First-principles data

At the r2SCAN+U level, Cs4O12Pu3Rb (I4/mmm, #139) shows a mean Bader basin volume (Cs) of 30.9 Å³, a mean Bader basin volume (Rb) of 22.2 Å³, a mean Bader basin volume (Pu) of 14.3 Å³ and a mean Bader basin volume (O) of 14.8 Å³. At the r2SCAN level, Cs2KNp3O12 (R-3m, #166) shows a mean Bader basin volume (Cs) of 37.4 Å³, a mean Bader basin volume (K) of 19.7 Å³, a mean Bader basin volume (Np) of 13.4 Å³ and a mean Bader basin volume (O) of 16.9 Å³. At the r2SCAN level, Co2Ge2U (I4/mmm, #139) shows a mean Bader basin volume (U) of 20.6 Å³, a mean Bader basin volume (Co) of 13.2 Å³ and a mean Bader basin volume (Ge) of 16.6 Å³. According to r2SCAN, Al9Fe3Y (C2/m, #12) has a mean Bader basin volume (Y) of 15.2 Å³, a mean Bader basin volume (Fe) of 21.7 Å³ and a mean Bader basin volume (Al) of 12.8 Å³. According to r2SCAN+rVV10, K3S8TiY3 (R-3m, #166) has a mean Bader basin volume (K) of 21.1 Å³, a mean Bader basin volume (Y) of 14.4 Å³, a mean Bader basin volume (Ti) of 9.3 Å³ and a mean Bader basin volume (S) of 32.6 Å³. At the r2SCAN level, B2CaPd7Sr2 (R-3m, #166) shows a mean Bader basin volume (Sr) of 18.4 Å³, a mean Bader basin volume (Ca) of 12.9 Å³, a mean Bader basin volume (Pd) of 20.4 Å³ and a mean Bader basin volume (B) of 7.5 Å³. At the r2SCAN level, YMg (Cmmm) shows a mean Bader basin volume (Y) of 26.4 Å³ and a mean Bader basin volume (Mg) of 28.2 Å³. At the r2SCAN level, In9Sr11Zn4 (Cmmm, #65) shows a mean Bader basin volume (Sr) of 21.7 Å³, a mean Bader basin volume (Zn) of 29.0 Å³ and a mean Bader basin volume (In) of 42.6 Å³.